Calculated properties

Calculations on SrI2 (#62) with r²SCAN+rVV10 yield a constant-volume heat capacity (Cv, 50 K) of 48.6 J/(mol K), a constant-volume heat capacity (Cv, 100 K) of 66.3 J/(mol K), a constant-volume heat capacity (Cv, 200 K) of 72.6 J/(mol K), a constant-volume heat capacity (Cv, 298 K) of 73.8 J/(mol K), a constant-volume heat capacity (Cv, 600 K) of 74.7 J/(mol K) and a constant-volume heat capacity (Cv, 1000 K) of 74.7 J/(mol K). When SrI2 (Pbca) is measured, the heat capacity is 81.6 J/(mol K) (298 K).